When In5Al3As4Sb4 (R3m) is calculated with PET-OMAD-S (machine-learned potential), the formation energy is -0.15 eV atom⁻¹.
We ran r2SCAN with HSE06 band edges on a H interstitial in lanthanum diarsenide (Cc) (growth conditions most conducive to defect formation) and found that its formation energy E_f of the defect with charge +1 for a Fermi level at the top of the valence band is 0.69 eV and its formation energy E_f of the defect with charge -1 for a Fermi level at the top of the valence band is 2.41 eV.
When tetragonal LaCuOSe(102) with a mullite-type Bi2Al4O9(100) overlayer is calculated with r2SCAN+rVV10, the W_sep is 0.49 J/m2, the d_min (film–substrate) is 2.07 Å and the interfacial dipole energy is -1.21 eV.
When Cd2Al2SiGeO8F2 (C2) is calculated with GGA-PBEsol, the CBM effective mass is 0.34 m₀.